We ran DFT-r2SCAN on NaBaV2O5 (P4/mmm) and found that its largest atomic moment is 1.11 μB, its magnetisation is 0.00 T, its size of the spin polarisation at Fermi level is 0.00 % and its lead of parallel spins over the best other order is -38 meV per magnetic atom.

We ran DFT-r2SCAN on La2IrO6 (P21/c) and found that its largest atomic moment is 1.11 μB, its magnetisation is 0.00 T and its lead of parallel spins over the best other order is -21 meV per magnetic atom.

We ran DFT-r2SCAN on Ag3BiCu3O8 (C2/m) and found that its largest atomic moment is 0.41 μB, its magnetisation is 0.05 T, its size of the spin polarisation at Fermi level is 45 % and its lead of parallel spins over the best other order is -7 meV per magnetic atom.

We ran r2SCAN+rVV10 on YC (C2/m) (remark: the magnetic order is undecided) and found that its largest atomic moment is 0.06 μB, its magnetisation is 0.07 T and its size of the spin polarisation at Fermi level is 8 %.

We ran r2SCAN+U on KCu3Mg2Ru2O12 (Pn-3) and found that its largest atomic moment is 1.30 μB, its magnetisation is 0.00 T and its lead of parallel spins over the best other order is -62 meV per magnetic atom.

We ran DFT-PBEsol on Fe13Ge2 (P-1) and found that its largest atomic moment is 2.30 μB, its magnetisation is 1.90 T, its size of the spin polarisation at Fermi level is 10 % and its lead of parallel spins over the best other order is 34 meV per magnetic atom.

We ran r2SCAN+U on NiCoScF7 (Pna21) and found that its largest atomic moment is 2.64 μB, its magnetisation is 0.00 T and its lead of parallel spins over the best other order is -9 meV per magnetic atom.

We ran r2SCAN+rVV10 on HfRuTaO7 (Cc) and found that its largest atomic moment is 1.14 μB, its magnetisation is 0.00 T and its lead of parallel spins over the best other order is -254.3 meV per magnetic atom.

When TiFeNi14 (P4/mmm) is calculated with DFT-r2SCAN, the largest atomic moment is 3.22 μB, the magnetisation is 0.76 T, the size of the spin polarisation at Fermi level is 73.5 % and the lead of parallel spins over the best other order is 34 meV per magnetic atom.

We ran DFT-r2SCAN on HfMn6Si6 (P6/mmm) and found that its largest atomic moment is 2.19 μB, its magnetisation is 0.00 T, its size of the spin polarisation at Fermi level is 0.00 % and its lead of parallel spins over the best other order is -26 meV per magnetic atom.

When W2Co3Ru3 (Pm) is calculated with DFT-r2SCAN, the largest atomic moment is 1.34 μB, the magnetisation is 0.00 T and the size of the spin polarisation at Fermi level is 0.00 %.

We ran DFT-r2SCAN on Fe3CoAl4 (P4/mmm) and found that its largest atomic moment is 2.19 μB, its magnetisation is 0.00 T, its size of the spin polarisation at Fermi level is 0.00 % and its lead of parallel spins over the best other order is -47 meV per magnetic atom.

We ran DFT-r2SCAN on Cr2GeO6 (Pmn21) (remark: the magnetic order is undecided) and found that its largest atomic moment is 1.85 μB, its magnetisation is 0.55 T, its size of the spin polarisation at Fermi level is 100 % and its lead of parallel spins over the best other order is 0.0 meV per magnetic atom.

When TiCu3Au2 (I4/mmm) is calculated with DFT-r2SCAN, the largest atomic moment is 0.70 μB, the magnetisation is 0.00 T, the size of the spin polarisation at Fermi level is 0.00 % and the lead of parallel spins over the best other order is -12 meV per magnetic atom.

When Ru3O8 (P21/c) is calculated with r2SCAN+U, the largest atomic moment is 1.23 μB, the magnetisation is 0.00 T and the size of the spin polarisation at Fermi level is 0.00 %.

When ScMnAl (P4/nmm) is calculated with r2SCAN+rVV10, the largest atomic moment is 3.62 μB, the magnetisation is 0.00 T, the size of the spin polarisation at Fermi level is 0.00 % and the lead of parallel spins over the best other order is -131 meV per magnetic atom.

When Co3SbAs2 (Pnma) is calculated with r2SCAN+rVV10, the largest atomic moment is 0.59 μB, the magnetisation is 0.15 T, the size of the spin polarisation at Fermi level is 37 % and the lead of parallel spins over the best other order is 7 meV per magnetic atom.

When FeTi3TaO10 (Imma) is calculated with DFT-HSE06, the largest atomic moment is 3.88 μB and the magnetisation is 0.00 T.

When Co3S4 (Fd-3m) is calculated with DFT-r2SCAN, the largest atomic moment is 2.00 μB, the magnetisation is 0.00 T and the lead of parallel spins over the best other order is -128 meV per magnetic atom.

When SrCrF4 (I4/mcm) is calculated with r2SCAN+U (remark: the magnetic order is undecided), the largest atomic moment is 3.07 μB, the magnetisation is 0.53 T and the lead of parallel spins over the best other order is 0.0 meV per magnetic atom.

We ran r2SCAN+U on GaMoO4 (I41md) and found that its largest atomic moment is 0.54 μB, its magnetisation is 0.00 T and its lead of parallel spins over the best other order is -9 meV per magnetic atom.

When Fe2Au5As3 (Pmn21) is calculated with r2SCAN+rVV10 (remark: the magnetic order is undecided), the largest atomic moment is 3.05 μB, the magnetisation is 0.11 T, the size of the spin polarisation at Fermi level is 18 % and the lead of parallel spins over the best other order is -3 meV per magnetic atom.

We ran DFT-r2SCAN on K3EuV2O8 (P21/m) (remark: the magnetic order is undecided) and found that its largest atomic moment is 5.95 μB, its magnetisation is 0.32 T and its lead of parallel spins over the best other order is 0.0 meV per magnetic atom.

When Ti4C (C2/m) is calculated with DFT-r2SCAN (remark: the magnetic order is undecided), the largest atomic moment is 0.43 μB, the magnetisation is 0.00 T, the size of the spin polarisation at Fermi level is 0.00 % and the lead of parallel spins over the best other order is -4 meV per magnetic atom.